Simulation summary

r2SCAN+rVV10 run on tetragonal Sn(110) on a SnSe(100) [Pnma] substrate finished: shortest interatomic distance across the interface = 3.24 Å, interfacial dipole = 0.11 eV
r2SCAN run on orthorhombic VCdCu2S2Se2 (No. 42) finished: theoretical density = 5.025 g/cm3, mean nearest-neighbour distance = 2.327 Å, lattice parameter a = 7.934 Å, length of lattice vector b = 7.962 Å, unit-cell edge length c = 10.72 Å, V-site bond length averaged over the 4 nearest neighbours = 2.312 Å
PBEsol run on orthorhombic MoTaAs2 (No. 44), (100)-plane biaxial strain: +1% finished: total EPC strength λ = 0.302, electronic mean free path ℓ at 300 K = 7.630 nm
r2SCAN + SOC run on hexagonal CdCaGe (No. 189) (remark: The undoped crystal's own electrons and holes change the coefficient by 10 μV/K or more up to 10²⁰ per cm³ at 300 K, up to 10²⁰ at 600 K and up to 10²⁰ at 900 K, and the second set's often at heavier doping and lower temperature too. Those values, of which some even have their sign reversed, hang on the overlap, and on giving electrons and holes the same relaxation time. r2SCAN can close a real gap. HSE06 gives these bands no gap) finished: undoped electrical conductivity over relaxation time at 300 K = 17 ×10¹⁸ per Ω m s, undoped electrical conductivity over relaxation time at 600 K = 20 ×10¹⁸ per Ω m s, undoped electrical conductivity over relaxation time at 900 K = 26 ×10¹⁸ per Ω m s
r2SCAN run on MgIr3 (Cmmm) finished: DOS at EF = 0.76 per eV per atom
HSE06 run on monoclinic RbCOF3 (No. 14) finished: computed direct gap Eg^dir = 8.31 eV, computed fundamental gap including spin–orbit effects = 8.31 eV
r2SCAN run on cubic Np3LiRb4O12 (No. 229) finished: convex hull distance ΔE_hull = 6 meV per atom, atomisation energy per atom = 5.28 eV per atom, theoretical density = 6.51 g/cm3, spin-orbit-corrected formation energy per atom = -2.734 eV per atom
r2SCAN run on tetragonal Co2KS2 (No. 139) finished: bulk elastic modulus = 53 GPa
r2SCAN run on tetragonal Ir4NiY2Ge3 (No. 115) finished: shear modulus μ = 53.1 GPa, Young modulus = 145 GPa, Poisson's ratio σ = 0.37, theoretical density = 11.7 g/cm3, bulk modulus B = 179 GPa, universal elastic anisotropy index = 0.16
r2SCAN run on tetragonal RhRuZr4 (No. 123) finished: shear modulus μ = 62.5 GPa, Young modulus = 164 GPa, Poisson's ratio σ = 0.31, theoretical density = 8.22 g/cm3, bulk modulus B = 142 GPa, universal elastic anisotropy index = 0.12
r2SCAN run on tetragonal GaScAg2S4 (No. 82) finished: silver phonon band centre = 65 cm^-1, scandium phonon band centre = 225 cm^-1, gallium phonon band centre = 177 cm^-1, sulfur phonon band centre = 247 cm^-1
r2SCAN+rVV10 with HSE06 band edges run on MgHgSn2As4 (I-4), Mg on Sn's site, site 2d at 0 0.5 0.75, in the growth that favours it most (remark: further charges may be stable) finished: E_f(q = 0, EF = E_VBM) = 1.87 eV, E_f(q = -2, EF = E_VBM) = 2.25 eV